Simulation summary

MgSb2O4 (P42/mbc), 121Sb Mössbauer spectrum by r2SCAN → Sb isomer shift relative to InSb -2.56 mm/s, signed quadrupole coupling constant (QCC) of Sb 16.97 mm/s, zz component of the Sb electric-field-gradient tensor in its principal axis system -38.7 ×10²¹ V/m², EFG asymmetry (Sb) 0.16
SrPtSi2 (R-3m, no. 166) by r2SCAN → ε1 at 633 nm -0.41, Im(ε) at 633 nm 9.6
ZrSnO4 (C2/c, no. 15) by r2SCAN → volume per atom 11.5 Å^3/atom
SnGeSiO6 (P312, no. 149) by r2SCAN → bulk modulus B 248 GPa